At the GGA-PBEsol level, ScAuZnIn (space group F4̄3m, no. 216) shows a conventional cell volume of 289.9 Å³ and a number of formula units Z of 4.

According to r2SCANh, MgHgSn₂(SO₄)₆ (space group R3, no. 146) has a cell volume (hexagonal axes) of 1396 Å³ and a number of formula units Z of 3.

According to optB88-vdW, HfTa₃C₄ (space group Pmmm, no. 47) has a unit cell volume of 91.06 Å³ and a number of atoms in the cell of 8.

According to r2SCAN+rVV10, KSn2Cl5 (space group I4/mcm) has a cell volume of 860.2 Å³, a number of formula units Z of 4 and a volume per atom of 26.88 Å³.

At the PET-MAD-S 1.6 (machine-learned potential) level, BaMgAg₂In₂ (space group P3̄m1, no. 164) shows a unit cell volume (Z = 1) of 158.1 Å³.

At the r2SCAN meta-GGA level, antiperovskite Sc₃InB shows a cell volume V (5 atoms) of 102.6 Å³ and a volume per atom of 20.52 Å³.

According to r2SCAN+U, CaMnF4 (space group P4/mmm) has a conventional cell volume (6 atoms) of 74.76 Å³ and a volume per atom of 12.46 Å³.

At the HSE06 hybrid DFT level, In₄BAs₄Sb (space group R3m, no. 160) shows a cell volume (hexagonal axes, 30 atoms) of 804.5 Å³.